Formula; Space group; Case; Functional; Compression modulus [GPa]
CuZr2Te4 (copper zirconium telluride); Fd-3m; -; r²SCAN+rVV10; 66
Ba2Sc2O5; P4/mmm; at 20 GPa; rigid-ion Morse (force field); 205